Simulation summary

r2SCAN gives Li2FeH6 [Imm2] a V/N of 7.8 Å3/atom.